Q: What does r²SCAN+U give for AgHgVO4 (Fdd2)?
A: The conventional cell volume is 814.8 Å³ and the number of formula units Z is 8.

Q: What does BEEF-vdW give for HfV3N4 (I4/mmm)?
A: The conventional cell volume (Z = 2) is 154.4 Å³ and the volume per atom is 9.649 Å³.

Q: What does DFT-PBEsol give for Sc6CoNi3Zn2 (I4mm)?
A: The volume of the conventional unit cell is 383.6 Å³, the number of atoms in the cell is 24 and the volume per atom is 15.99 Å³.

Task: estimate the DFT-PBEsol result for TaTi3Si3Ge (Pm).
Answer: unit cell volume 119.0 Å³, number of formula units Z 1 and volume per atom 14.87 Å³